First-principles data

According to BEEF-vdW, AlTi (Pnma) has a volume of the conventional unit cell of 129.4 Å³ and a number of atoms in the cell of 8. According to GGA-PBE, hcp Re (P63/mmc) has a volume of the conventional unit cell of 29.90 Å³ and a number of atoms in the cell of 2. According to TM, Ir2NbTiY (I-4m2) has a volume of the conventional unit cell (Z = 2) of 196.0 Å³. According to r²SCAN, Co2FeMn4 (I4/mmm) has a volume of the conventional unit cell (Z = 2) of 180.2 Å³ and a volume per atom of 12.87 Å³. According to r²SCAN, B7AsO12 (P21/c) has a volume of the conventional unit cell of 1015 Å³ and a number of formula units Z of 4. At the r²SCAN level, MgGeSb2 (I-42d) shows a volume of the conventional unit cell (16 atoms) of 503.1 Å³ and a volume per atom of 31.44 Å³. According to EAM (force field), AgTi2 (I4/mmm) has a volume of the conventional unit cell of 107.4 Å³ and a number of formula units Z of 2. According to rev-vdW-DF2, CaSi2H4I2 (Fmm2) has a volume of the conventional unit cell (36 atoms) of 761.8 Å³.